{"formula": "GaAl6BN8", "sg": "F-43m", "xc": "DFT-PBEsol", "unit cell volume (Z = 4) [Å³]": 640.2}
{"formula": "LaTiTaO6", "sg": "Cc, no. 9", "xc": "DFT (r2SCAN)", "cell volume (Z = 4) [Å³]": 460.4}
{"formula": "CrAl4", "sg": "I4/m", "xc": "SevenNet-l3i5 (machine-learned potential)", "remark": "doubtful: it relaxed to a cell whose proportions differ from the given one's by over 8%", "unit cell volume [Å³]": 147.5, "number of formula units Z": 2, "volume per atom [Å³]": 14.75}
{"formula": "Co5Cu3", "sg": "Fmm2, no. 42", "xc": "MEAM (force field)", "unit cell volume [Å³]": 368.9, "number of formula units Z": 4, "volume per atom [Å³]": 11.53}
{"formula": "Mn3O2(SO4)2", "sg": "P-1, no. 2", "xc": "DFT (r2SCAN)", "cell volume (Z = 1) [Å³]": 178.7, "volume per atom [Å³]": 11.91}
{"formula": "RbLiS", "sg": "P-6m2, no. 187", "xc": "DFT (r2SCAN)", "unit-cell volume [Å³]": 75.23, "number of atoms in the cell": 3}
{"formula": "InSnF5", "sg": "C2/c, no. 15", "xc": "HSEsol", "unit cell volume (Z = 4) [Å³]": 477.1}
{"formula": "Zn4Se3Te", "sg": "Cm", "xc": "PBEsol+D3", "unit cell volume [Å³]": 378.5, "number of atoms in the cell": 16}
{"formula": "HgZn5S5Se", "sg": "P3m1, no. 156", "xc": "DFT (r2SCAN)", "conventional cell volume [Å³]": 252.9, "number of formula units Z": 1}
{"formula": "Fe3GaO6", "sg": "Ia-3", "xc": "r²SCAN+U", "cell volume [Å³]": 826.4, "number of formula units Z": 8}
{"formula": "Ta3VMo2Os2", "sg": "R3m, no. 160", "xc": "DFT (r2SCAN)", "cell volume (hexagonal axes, 24 atoms) [Å³]": 376.1, "volume per atom [Å³]": 15.67}
{"formula": "Dy2Co(SO4)2(TeO3)2", "sg": "P-1, no. 2", "xc": "r²SCAN+U", "conventional cell volume [Å³]": 285.2, "number of formula units Z": 1}
{"formula": "Pd3Au3Ag3In5Sn", "sg": "R3, no. 146", "xc": "HISS", "conventional cell volume (hexagonal axes, Z = 3) [Å³]": 898.0}
{"formula": "Na5P3O10", "sg": "C2/c, no. 15", "xc": "DFT (r2SCAN)", "volume of the conventional unit cell [Å³]": 943.9, "number of atoms in the cell": 72}
{"formula": "ordered Ga0.75Al0.25P", "sg": "Pm, no. 6", "xc": "DFT-PBEsol", "cell volume V (8 atoms) [Å³]": 161.6}
{"formula": "Cd2HgS3", "sg": "P-4m2", "xc": "Stillinger-Weber (force field)", "volume of the unit cell (Z = 2) [Å³]": 299.2}
{"formula": "PbSnSTe", "sg": "P4/mmm, no. 123", "xc": "DFT (r2SCAN)", "unit-cell volume [Å³]": 119.4, "number of formula units Z": 1}
{"formula": "MgRuAs2", "sg": "R3m, no. 160", "xc": "DFT (LDA)", "cell volume V (hexagonal axes) [Å³]": 274.6, "number of formula units Z": 3, "volume per atom [Å³]": 22.88}
{"formula": "Zr2SeTe3", "sg": "P-3m1", "xc": "r²SCAN+D3(BJ)", "unit cell volume [Å³]": 356.6, "number of atoms in the cell": 12}
{"formula": "Ca2Ag8ZnHg", "sg": "P-6m2, no. 187", "xc": "DFT (r2SCAN)", "conventional cell volume [Å³]": 250.0, "number of formula units Z": 1, "volume per atom [Å³]": 20.84}
{"formula": "Ta4SiC2P", "sg": "P-6m2, no. 187", "xc": "PET-OMat-S (machine-learned potential)", "unit cell volume (Z = 1) [Å³]": 109.9}
{"formula": "C22H34CoN2O20Zn", "sg": "P-1, no. 2", "xc": "r²SCAN+U+rVV10", "cell volume V [Å³]": 694.4, "number of formula units Z": 1, "volume per atom [Å³]": 8.680}
{"formula": "Mn2NbS6", "sg": "C2/m, no. 12", "xc": "r²SCAN+rVV10", "unit cell volume (Z = 2) [Å³]": 340.0, "volume per atom [Å³]": 18.89}
{"formula": "Sn2Ge5Si5", "sg": "P3m1, no. 156", "xc": "DFT-PBEsol", "conventional cell volume (12 atoms) [Å³]": 283.2}
{"formula": "Rb2SnAs2", "sg": "Ibam, no. 72", "xc": "DFT-PBEsol", "unit-cell volume [Å³]": 718.5, "number of formula units Z": 4, "volume per atom [Å³]": 35.92}
{"formula": "KY2NbO6", "sg": "C2/m, no. 12", "xc": "hybrid DFT (HSE06)", "volume of the unit cell (40 atoms) [Å³]": 556.3, "volume per atom [Å³]": 13.91}
{"formula": "Ca2CdI2Br4", "sg": "C2/m, no. 12", "xc": "DFT (LDA)", "unit-cell volume [Å³]": 571.6, "number of atoms in the cell": 18}
{"formula": "Cu6Zn5Ge", "sg": "P2/m", "xc": "r²SCAN+rVV10", "unit cell volume [Å³]": 149.9, "number of atoms in the cell": 12, "volume per atom [Å³]": 12.49}
{"formula": "SrNiBr6", "sg": "R-3m, no. 166", "xc": "DFT (r2SCAN)", "unit cell volume (hexagonal axes) [Å³]": 731.5, "number of formula units Z": 3}
{"formula": "ordered MnZr0.5Ti0.5O3", "sg": "R3, no. 146", "xc": "MACE-MPA-0 (machine-learned potential)", "remark": "not the ground state", "volume of the unit cell (hexagonal axes, 30 atoms) [Å³]": 365.8}
{"formula": "Ca4BiTe2Br", "sg": "I4/mmm, no. 139", "xc": "rVV10", "cell volume V (16 atoms) [Å³]": 522.0}
{"formula": "Cs2MnI4", "sg": "P21/m, no. 11", "xc": "DFT (r2SCAN)", "cell volume (14 atoms) [Å³]": 689.1}